hexagonal MnMoS4 in P-6m2, no. 187 was studied in r2SCAN+rVV10, where its average electron effective mass equals 1.80 m_0.

monoclinic ordered Ca3Sb1.5P0.5 in P2_1/c, no. 14 was studied in r2SCAN+rVV10, where its average electron effective mass equals 0.98 m_0.

Within MS-B86bl, CsCl-type BaSe is found to have an average electron effective mass of 0.37 m_0.

InSbSe2 in R3m was studied in HSE06 hybrid DFT, where its average electron effective mass equals 0.22 m_0.

monoclinic GaRhSe3 in P2_1/m, no. 11 was studied in r2SCAN+rVV10, where its average electron effective mass equals 0.79 m_0.

Within TASK, monoclinic NaLiCd3O4 in Cm, no. 8 is found to have an average electron effective mass of 0.32 m_0.

Within r2SCAN+U+rVV10, rhombohedral Cs2MgMnBr6 in R-3m, no. 166 is found to have an average electron effective mass of 0.53 m_0.

triclinic Ba3(BO3)Br3 in P-1, no. 2 was studied in r2SCAN+rVV10, where its average electron effective mass equals 0.47 m_0.

Rb2LaBiSe4 in P2/m was studied in WC (remark: doubtful), where its average electron effective mass equals 0.27 m_0.

triclinic Pu2BrCl8 in P-1, no. 2 was studied in r2SCAN+rVV10, where its average electron effective mass equals 15.00 m_0.

Within r2SCAN+rVV10, hexagonal PbSe in P6_3/mmc, no. 194 is found to have an average electron effective mass of 0.27 m_0. Experiment gives PbSe (NaCl type, Fm-3m) an electron mass of 0.3 m_e (300 K, density-of-states).

triclinic USeCl in P-1, no. 2 was studied in r2SCAN+rVV10, where its average electron effective mass equals 1.50 m_0.

trigonal PbMgZn2Te4 in P3m1, no. 156 was studied in DFT-LDA, where its average electron effective mass equals 0.61 m_0.

monoclinic SrPr2Lu2O7 in P2_1, no. 4 was studied in r2SCAN, without spin-orbit coupling, over all directions, where its average electron effective mass equals 1.68 m_0.

Within r2SCAN+rVV10, cubic CdS in Pm-3n, no. 223 is found to have an average electron effective mass of 0.20 m_0. Experiment gives CdS (P63mc) an electron mass of 0.21 m_e (average weighted mass).

monoclinic Cs3RbHg2Sn2 in Pm, no. 6 was studied in r2SCAN meta-GGA, where its average electron effective mass equals 0.77 m_0.